{"compound": "Ge3As2Se6", "space_group": "R-3m, rhombohedral", "system": "(01-18)-oriented surface, outermost layer a half-occupied layer of Ge, subsurface Se, Ge, Se and As", "method": "r2SCAN+rVV10", "outer atoms move out from slab middle (Ge) [Å]": -0.18}
{"compound": "Mg3ReH7", "space_group": "P6_3/mmc, hexagonal", "system": "(21-30)-oriented surface, outermost layer a half-occupied layer of H, subsurface 2 H (out of Mg2H3), Mg2H (out of Mg2H3), a half-occupied layer of H and Mg2Re2", "method": "r2SCAN meta-GGA", "outer atoms move out from slab middle (H) [Å]": 0.03}
{"compound": "barite (barium sulfate)", "system": "(001)-oriented surface, outermost layer O, subsurface O and Ba", "method": "r2SCAN meta-GGA", "outer atoms move out from slab middle (O) [Å]": -0.03}
{"compound": "CsV3O6(SeO3)2", "space_group": "P63", "system": "(10-10) surface, ending in O over half a plane of O, half a plane of O and CsVSe", "method": "r2SCAN meta-GGA", "outer atoms move out from slab middle (O) [Å]": 0.03}
{"compound": "LaSb5O12", "space_group": "R-3m", "system": "(0001) surface, ending in half a plane of La over Sb", "method": "r2SCAN meta-GGA", "outer atoms move out from slab middle (La) [Å]": -0.18}
{"compound": "8H-silicon carbide", "space_group": "P6_3mc, hexagonal", "system": "(10-10)-oriented surface, outermost layer a half-occupied layer of Si2C2, subsurface Si3C3", "method": "r2SCAN meta-GGA", "outer atoms move out from slab middle (Si) [Å]": -0.12, "outer atoms move out from slab middle (C) [Å]": -0.80}
{"compound": "LaCu2Si2", "space_group": "I4/mmm, tetragonal", "system": "(101)-oriented surface, outermost layer a half-occupied layer of La, subsurface Cu", "method": "r2SCAN meta-GGA", "outer atoms move out from slab middle (La) [Å]": -0.20}
{"compound": "RbPbIO6", "space_group": "P6322", "system": "(10-10) surface, ending in Pb (out of PbI) over 2 O, 2 O, I (out of PbI) and 2 O", "method": "r2SCAN meta-GGA", "outer atoms move out from slab middle (Pb) [Å]": 0.10}
{"compound": "V7O13", "space_group": "P-1", "system": "(103) surface, ending in half a plane of O over half a plane of O and O", "method": "r2SCAN meta-GGA", "outer atoms move out from slab middle (O) [Å]": -0.15}
{"compound": "CdZnSe2", "space_group": "Pnma, orthorhombic", "system": "(100)-oriented surface, outermost layer CdSe, subsurface Zn", "method": "r2SCAN+rVV10", "outer atoms move out from slab middle (Cd) [Å]": -0.90, "outer atoms move out from slab middle (Se) [Å]": 0.26}
{"compound": "ScTa4C5", "space_group": "R-3m, rhombohedral", "system": "(0001)-oriented surface, outermost layer a half-occupied layer of Sc, subsurface C", "method": "r2SCAN meta-GGA", "outer atoms move out from slab middle (Sc) [Å]": -0.23}
{"compound": "BaGe2F6", "space_group": "C2/c, monoclinic", "system": "(11-1)-oriented surface, outermost layer F, subsurface F (out of GeF), Ge (out of GeF) and F", "method": "r2SCAN meta-GGA", "outer atoms move out from slab middle (F) [Å]": -1.00}
{"compound": "antiperovskite Sr3SnO", "system": "(110)-oriented surface, outermost layer a half-occupied layer of Sr, subsurface SrSnO", "method": "r2SCAN+rVV10", "outer atoms move out from slab middle (Sr) [Å]": -0.40}
{"compound": "Co2GaAl", "space_group": "P4/mmm", "system": "(001) surface, ending in half a plane of GaAl over 2 Co", "method": "r2SCAN meta-GGA", "outer atoms move out from slab middle (Ga) [Å]": -0.08, "outer atoms move out from slab middle (Al) [Å]": -0.16}
{"compound": "Nb7B4C4", "space_group": "Immm, orthorhombic", "system": "(101)-oriented surface, outermost layer B, subsurface Nb and C", "method": "r2SCAN meta-GGA", "outer atoms move out from slab middle (B) [Å]": -0.19}
{"compound": "inverse spinel magnesium indium oxide", "space_group": "P4_122, tetragonal", "system": "(210)-oriented surface, outermost layer a half-occupied layer of Mg2O4, subsurface MgIn3O4", "method": "r2SCAN meta-GGA", "outer atoms move out from slab middle (Mg) [Å]": -0.30}
{"compound": "vacancy-ordered double perovskite Cs2PtCl6", "space_group": "Fm-3m", "system": "(110) surface, ending in 2 Cl over Cs2PtCl2", "method": "r2SCAN+rVV10", "outer atoms move out from slab middle (Cl) [Å]": -0.04}
{"compound": "AgPSe", "space_group": "Pnma, orthorhombic", "system": "(010)-oriented surface, outermost layer a half-occupied layer of AgPSe, subsurface AgPSe", "method": "r2SCAN meta-GGA", "outer atoms move out from slab middle (Ag) [Å]": -0.91, "outer atoms move out from slab middle (P) [Å]": -0.29, "outer atoms move out from slab middle (Se) [Å]": -0.25}
{"compound": "TbIrGe2", "space_group": "Immm, orthorhombic", "system": "(100)-oriented surface, outermost layer TbIrGe2, subsurface TbIrGe2", "method": "r2SCAN meta-GGA", "outer atoms move out from slab middle (Ge) [Å]": 0.21, "outer atoms move out from slab middle (Ir) [Å]": -0.12}
{"compound": "L12 Mg3In", "system": "(111)-oriented surface, outermost layer Mg3In, subsurface Mg3In", "method": "r2SCAN meta-GGA", "outer atoms move out from slab middle (Mg) [Å]": 0.02, "outer atoms move out from slab middle (In) [Å]": 0.01}
{"compound": "SrBi2Se4", "space_group": "R-3m", "system": "(0001) surface, ending in Se over Bi", "method": "r2SCAN+rVV10", "outer atoms move out from slab middle (Se) [Å]": 0.00}
{"compound": "DyCrB4", "space_group": "Pbam, orthorhombic", "system": "(010)-oriented surface, outermost layer 2 B, subsurface Dy", "method": "r2SCAN meta-GGA", "outer atoms move out from slab middle (B) [Å]": -0.12}
{"compound": "FeCoSn2", "space_group": "P2/m, monoclinic", "system": "(100)-oriented surface, outermost layer a half-occupied layer of Fe, subsurface Co", "method": "r2SCAN meta-GGA", "outer atoms move out from slab middle (Fe) [Å]": -0.22}
{"compound": "Na2S2O6·2H2O", "space_group": "Pnma, orthorhombic", "system": "(011)-oriented surface, outermost layer H, subsurface O", "method": "r2SCAN meta-GGA", "outer atoms move out from slab middle (H) [Å]": -0.08}